Cs2Se3 (Cmc21), holes; r2SCAN + SOC (remark: The undoped crystal's own electrons and holes change the coefficient by 10 μV/K or more up to 10¹⁹ per cm³ at 900 K, and the second set's often at heavier doping and lower temperature too. Those values, of which some even have their sign reversed, hang on the gap, and on giving electrons and holes the same relaxation time. r2SCAN usually makes a gap too narrow. HSE06 gives these bands a gap of 1.63 eV); Seebeck coefficient S at T = 300 K and doping concentration 1e+18 cm⁻³ 668 μV K⁻¹; Seebeck coefficient S at T = 300 K and doping concentration 1e+19 cm⁻³ 470 μV K⁻¹; Seebeck coefficient S at T = 300 K and doping concentration 1e+20 cm⁻³ 275 μV K⁻¹; Seebeck coefficient S at T = 300 K and doping concentration 1e+21 cm⁻³ 100 μV K⁻¹
orthorhombic LiCaSb (Pnma), holes; HSE06 + SOC; Seebeck coefficient S at T = 300 K and doping concentration 1e+18 cm⁻³ 328 μV K⁻¹; Seebeck coefficient S at T = 300 K and doping concentration 1e+19 cm⁻³ 152 μV K⁻¹; Seebeck coefficient S at T = 300 K and doping concentration 1e+20 cm⁻³ 63 μV K⁻¹
cubic YRh3C (Pm-3m), n-type conduction; r2SCAN + SOC (remark: The undoped crystal's own electrons and holes change the coefficient by 10 μV/K or more up to 10²¹ per cm³ at 300 K, up to 10²¹ at 600 K and up to 10²¹ at 900 K, and the second set's often at heavier doping and lower temperature too. Those values hang on the overlap, and on giving electrons and holes the same relaxation time. r2SCAN can close a real gap. HSE06 gives these bands no gap); Seebeck coefficient S at T = 300 K and doping concentration 1e+18 cm⁻³ -10 μV K⁻¹; Seebeck coefficient S at T = 300 K and doping concentration 1e+19 cm⁻³ -10 μV K⁻¹; Seebeck coefficient S at T = 300 K and doping concentration 1e+20 cm⁻³ -11 μV K⁻¹; Seebeck coefficient S at T = 300 K and doping concentration 1e+21 cm⁻³ -12 μV K⁻¹
orthorhombic ordered Ba0.5Ca0.5Ga2O4 (Imm2), holes; r2SCAN + SOC; Seebeck coefficient S at T = 300 K and doping concentration 1e+18 cm⁻³ 670 μV K⁻¹; Seebeck coefficient S at T = 300 K and doping concentration 1e+19 cm⁻³ 472 μV K⁻¹; Seebeck coefficient S at T = 300 K and doping concentration 1e+20 cm⁻³ 277 μV K⁻¹; Seebeck coefficient S at T = 300 K and doping concentration 1e+21 cm⁻³ 109 μV K⁻¹
L-SbOF, n-type conduction; HSE06 + SOC; Seebeck coefficient S at T = 300 K and doping concentration 1e+18 cm⁻³ -540 μV K⁻¹; Seebeck coefficient S at T = 300 K and doping concentration 1e+19 cm⁻³ -343 μV K⁻¹; Seebeck coefficient S at T = 300 K and doping concentration 1e+20 cm⁻³ -160 μV K⁻¹; Seebeck coefficient S at T = 300 K and doping concentration 1e+21 cm⁻³ -49 μV K⁻¹
AgSbO3 (Fd-3m), electrons; r2SCAN + SOC (remark: The undoped crystal's own electrons and holes change the coefficient by 10 μV/K or more up to 10¹⁸ per cm³ at 900 K, and the second set's often at heavier doping and lower temperature too. Those values hang on the gap, and on giving electrons and holes the same relaxation time. r2SCAN usually makes a gap too narrow. HSE06 gives these bands a gap of 2.00 eV); Seebeck coefficient S at T = 300 K and doping concentration 1e+18 cm⁻³ -320 μV K⁻¹; Seebeck coefficient S at T = 300 K and doping concentration 1e+19 cm⁻³ -141 μV K⁻¹; Seebeck coefficient S at T = 300 K and doping concentration 1e+20 cm⁻³ -37 μV K⁻¹
monoclinic Ca4SiN4 (P21/c), n-type conduction; HSE06 + SOC; Seebeck coefficient S at T = 300 K and doping concentration 1e+18 cm⁻³ -406 μV K⁻¹; Seebeck coefficient S at T = 300 K and doping concentration 1e+19 cm⁻³ -216 μV K⁻¹; Seebeck coefficient S at T = 300 K and doping concentration 1e+20 cm⁻³ -72 μV K⁻¹
triclinic LuWO4Cl (P-1), n-type conduction; HSE06 + SOC; Seebeck coefficient S at T = 300 K and doping concentration 1e+18 cm⁻³ -559 μV K⁻¹; Seebeck coefficient S at T = 300 K and doping concentration 1e+19 cm⁻³ -362 μV K⁻¹; Seebeck coefficient S at T = 300 K and doping concentration 1e+20 cm⁻³ -176 μV K⁻¹; Seebeck coefficient S at T = 300 K and doping concentration 1e+21 cm⁻³ -59 μV K⁻¹